DFT results

compound	symmetry	functional	small-sphere absorption in water over the 400–700 nm range [μm²/μm³]	small-sphere absorption in water over the 700–1350 nm range [μm²/μm³]
Li3Ni3Sn2	R3m, #160	DFT-r2SCAN	28	6.0
B2FeNb2	Immm, #71	DFT-r2SCAN	12	5.0
MoNb3W	C2/m, #12	DFT-r2SCAN	11	3.9
Mg2Pd9Sn	P4/mmm, #123	DFT-r2SCAN	16	4.8
ordered ScIn0.2Ga0.8	P4/mmm, #123	DFT-r2SCAN	14	3.9
Al4CaY	F-43m, #216	DFT-r2SCAN	13	6.3
OPSc2	R-3m, #166	DFT-r2SCAN	20	16
Ca5GeIn4	P4/mmm, #123	DFT-r2SCAN	26	5.3
Ca5Te6Y	C2/m, #12	r2SCAN+rVV10	1.5	3.3
BiCoGaLa2	P4/mmm, #123	r2SCAN+rVV10	12	4.3
AlPtTiZn	F-43m, #216	DFT-r2SCAN	13	3.9
InRh8Sb2	Immm, #71	DFT-r2SCAN	13	3.0